Computed values

r2SCAN+rVV10 run on MgBr₂·2H₂O [C2/m, monoclinic] finished: me* (19° from [101]) = 0.33 m_e, me* along b = 0.35 m_e, me* (18° from [101̄]) = 0.38 m_e
r²SCAN run on Gd₄O₄Se₄Zr [C2/m, monoclinic] finished: me* along b = 0.23 m_e, electron effective mass along a direction 7° from [100] = 1.2 m_e, electron effective mass at 7° from the normal to the ab plane = 11 m_e
r2SCAN+rVV10 run on Cl₄Cs₃F₃Pb₂ [Imm2, orthorhombic] finished: electron effective mass along [001] = 0.19 m_e, electron effective mass along the a axis = 8.8 m_e
r2SCAN+rVV10 run on CdCl₈Cu₃ [C2/m, monoclinic] finished: me* along b = 1.1 m_e
r2SCAN+rVV10 run on BrCeN [P4/nmm, tetragonal] finished: electron eff. mass (ab plane) = 17 m_e, electron effective mass along [001] = 45 m_e
r2SCAN+rVV10 run on Fr2SeBr4 [I4/mmm] finished: electron eff. mass (ab plane) = 0.52 m_e
r²SCAN run on Au₃ClLa₄O₄ [Amm2, orthorhombic] finished: electron effective mass along the a axis = 0.39 m_e, me* along b = 1.6 m_e, electron effective mass along [001] = 5.6 m_e
r²SCAN run on Bi₂F₆O₂ [P2₁/c, monoclinic] finished: me* (9° from [101]) = 39 m_e